| crystal | symmetry | theory | result |
|---|---|---|---|
| Cs2Ag2ZnHgSe4 | C222 | PET-MAD-S 1.6 (machine-learned potential) | volume of the unit cell 568.3 Å³; number of formula units Z 2 |
| EuPdTeO6 | P312 | DFT (r2SCAN) | unit cell volume 121.6 Å³; number of formula units Z 1 |
| MgScIrPb | F-43m | PET-OMat-S (machine-learned potential) | unit cell volume 303.6 Å³; number of formula units Z 4; volume per atom 18.97 Å³ |
| PbLa3Te4 | Cmmm | DFT-PBEsol | unit-cell volume (16 atoms) 527.5 Å³; volume per atom 32.97 Å³ |
| Th2ZrO6 | C2/c | DFT (r2SCAN) | unit cell volume 493.2 Å³; number of formula units Z 4; volume per atom 13.70 Å³ |
| Mn7Sb(PO4)12 | P1 | r2SCAN+U | unit cell volume 783.4 Å³; number of formula units Z 1; volume per atom 11.52 Å³ |
| BaIrAl4 | Pmma | PET-OMat-S (machine-learned potential) | unit cell volume (Z = 2) 260.3 Å³ |
| CoIr3Sb4P4 | P1 | DFT-PBEsol | volume of the conventional unit cell (12 atoms) 214.0 Å³ |
| MgS | P4 | DFT (r2SCAN) | unit cell volume (78 atoms) 1416 Å³ |
| Ge2Ga2Te5 | P-3m1 | rev-vdW-DF2 | volume of the conventional unit cell (9 atoms) 244.3 Å³ |
| Mg3Zn3GeO8 | C2/m | DFT (LDA) | cell volume V (30 atoms) 296.8 Å³ |
| 4H-SnS2 | - | rev-vdW-DF2 | volume of the conventional unit cell (Z = 2) 139.8 Å³ |
| Sm2B3C2 | Cmmm | DFT (r2SCAN) | unit cell volume (Z = 2) 180.2 Å³ |
| SnGe | P3m1 | SCAN | unit cell volume (8 atoms) 231.0 Å³; volume per atom 28.87 Å³ |
| In2TeS | Ama2 | CHGNet 0.3.0 (machine-learned potential) | unit cell volume 1074 Å³; number of formula units Z 8 |
| NaErSe2 | R-3m | DFT-PBEsol | conventional cell volume (hexagonal axes, Z = 3) 296.5 Å³ |
| Si2PS4 | I-4 | hybrid DFT (HSE06) | volume of the conventional unit cell 2129 Å³; number of formula units Z 8 |
| MnCu3Te4 | P-43m | DFT (LDA) | unit cell volume (Z = 1) 181.9 Å³ |
| Sn7C | Pmm2 | hybrid DFT (HSE06) | cell volume 234.5 Å³; number of formula units Z 1 |
| SnTe2 | R-3m | HSE06+D3(BJ) | volume of the unit cell (hexagonal axes, Z = 6) 527.2 Å³ |
| MgMoIr2 | P4/mmm | hybrid DFT (HSE06) | cell volume 58.79 Å³; number of formula units Z 1; volume per atom 14.70 Å³ |
| Mn5Pt | P-62m | SevenNet-l3i5 (machine-learned potential) | unit cell volume 71.42 Å³; number of atoms in the cell 6; volume per atom 11.90 Å³ |
| AuCuHgGeS4 | I-4 | DFT (r2SCAN) | cell volume V 339.9 Å³; number of atoms in the cell 16 |
| Mn2Hf2Ta2O11 | C2/m | DFT-PBE | unit-cell volume 467.5 Å³; number of formula units Z 2; volume per atom 13.75 Å³ |